Task: estimate the r2SCAN result for Ca2Pt4ZnSb3 in P-4m2.
Answer: Im ε_inter at ħω = 3 eV 8.6 and Im ε_inter at ħω = 5 eV 6.3

Q: What does r2SCAN give for ScTa2Pt9 in P4/mmm, #123?
A: The Im ε_inter at ħω = 0.5 eV is 27, the Im ε_inter at ħω = 0.75 eV is 15, the Im ε_inter at ħω = 1 eV is 15, the Im ε_inter at ħω = 1.25 eV is 29, the Im ε_inter at ħω = 1.5 eV is 31 and the Im ε_inter at ħω = 2 eV is 28.

Task: estimate the r2SCAN result for AgZn4Ga in C2/m, #12.
Answer: Im ε_inter at ħω = 0.5 eV 60, Im ε_inter at ħω = 0.75 eV 56, Im ε_inter at ħω = 1 eV 44, Im ε_inter at ħω = 1.25 eV 40, Im ε_inter at ħω = 1.5 eV 42 and Im ε_inter at ħω = 2 eV 26

Q: What does r2SCAN give for Ta5GaGe2 in I4/mcm, #140?
A: The Im ε_inter at ħω = 3 eV is 17 and the Im ε_inter at ħω = 5 eV is 12.

Task: estimate the r2SCAN result for Ag3Ni2O4 in P63/mmc.
Answer: Im ε_inter at ħω = 0.5 eV 25, Im ε_inter at ħω = 0.75 eV 10, Im ε_inter at ħω = 1 eV 6.2, Im ε_inter at ħω = 1.25 eV 6.3, Im ε_inter at ħω = 1.5 eV 7.4 and Im ε_inter at ħω = 2 eV 8.6

Task: estimate the r²SCAN+rVV10 result for ordered YSb0.2As0.8 in I4/m, #87.
Answer: Im ε_inter at ħω = 0.5 eV 1.5, Im ε_inter at ħω = 0.75 eV 1.1, Im ε_inter at ħω = 1 eV 6.1, Im ε_inter at ħω = 1.25 eV 11, Im ε_inter at ħω = 1.5 eV 13 and Im ε_inter at ħω = 2 eV 10

Q: What does r2SCAN give for TaW3Mo8 in Cmmm, #65?
A: The Im ε_inter at ħω = 3 eV is 24 and the Im ε_inter at ħω = 5 eV is 23.

Q: What does r2SCAN give for Ba2Mg15Zn2 in R-3m?
A: The Im ε_inter at ħω = 0.5 eV is 109, the Im ε_inter at ħω = 0.75 eV is 56, the Im ε_inter at ħω = 1 eV is 53, the Im ε_inter at ħω = 1.25 eV is 44, the Im ε_inter at ħω = 1.5 eV is 38 and the Im ε_inter at ħω = 2 eV is 17.

Q: What does r2SCAN give for LaZn3Ga4 in P4/mmm, #123?
A: The Im ε_inter at ħω = 3 eV is 19 and the Im ε_inter at ħω = 5 eV is 4.7.

Task: estimate the r2SCAN result for Fe4Co3 in R3m.
Answer: Im ε_inter at ħω = 3 eV 16 and Im ε_inter at ħω = 5 eV 5.6

Task: estimate the r2SCAN result for TaCrB2 in Amm2, #38.
Answer: Im ε_inter at ħω = 3 eV 16 and Im ε_inter at ħω = 5 eV 13

Task: estimate the r2SCAN result for Ti2Pd8As in Immm, #71.
Answer: Im ε_inter at ħω = 3 eV 20 and Im ε_inter at ħω = 5 eV 7.3

Task: estimate the r2SCAN result for ScNi4Si in Cmmm, #65.
Answer: Im ε_inter at ħω = 0.5 eV 98, Im ε_inter at ħω = 0.75 eV 59, Im ε_inter at ħω = 1 eV 38, Im ε_inter at ħω = 1.25 eV 32, Im ε_inter at ħω = 1.5 eV 23 and Im ε_inter at ħω = 2 eV 16

Q: What does r2SCAN give for Mg2Rh3Ir3B4 in Pm, #6?
A: The Im ε_inter at ħω = 3 eV is 10 and the Im ε_inter at ħω = 5 eV is 8.3.

Task: estimate the r2SCAN result for Pt5ZnBi in P4/mmm, #123.
Answer: Im ε_inter at ħω = 3 eV 13 and Im ε_inter at ħω = 5 eV 5.6

Q: What does r2SCAN give for MgPd5As2 in C2/m, #12?
A: The Im ε_inter at ħω = 3 eV is 10 and the Im ε_inter at ħω = 5 eV is 6.9.